{"formula": "Ag6Mo10O33", "sg": "P-1", "xc": "B3LYP", "remark": "it relaxed far from the starting structure", "unit cell volume [Å³]": 756.1, "number of atoms in the cell": 49}
{"formula": "Co3O2(TeO3)", "sg": "P-1", "xc": "r²SCAN+U+rVV10", "unit cell volume [Å³]": 447.5, "number of atoms in the cell": 36, "volume per atom [Å³]": 12.43}